First-principles data

formula & space group & system & theory & Tc (isotropic Migdal–Eliashberg) [K] \\
\hline
Nb2CaCN2 & P63/mmc, no. 194 & spin-orbit: if heavy & isotropic Eliashberg theory in r2SCAN & 8.1 \\
Ni2PdSi4 & C2/m & spin-orbit: if heavy & isotropic Eliashberg theory in r2SCAN & 0.0 \\
La3ZnO (lanthanum zinc oxide) & Cmcm, no. 63 & spin-orbit: if heavy & isotropic Eliashberg theory in r2SCAN & 2.7 \\
ordered Zr0.25Ti0.75N & Cmmm, no. 65 & - & isotropic Eliashberg theory in PBEsol & 10.0 \\
intermetallic TiCu4Ag & F-43m, no. 216 & - & isotropic Eliashberg theory in r2SCAN & 4.2 \\
SrSi6 (strontium silicide) & Cmcm, no. 63 & - & isotropic Eliashberg theory in r2SCAN & 1.0 \\
ordered Ta0.25Nb0.75C & Pm-3m, no. 221 & - & isotropic Eliashberg theory in PBEsol & 10.2 \\
intermetallic Zr3Zn & Pm-3n, no. 223 & spin-orbit: if heavy & isotropic Eliashberg theory in r2SCAN & 3.6 \\
Hf6CN5 & C2/m, no. 12 & - & isotropic Eliashberg theory in r2SCAN & 3.8 \\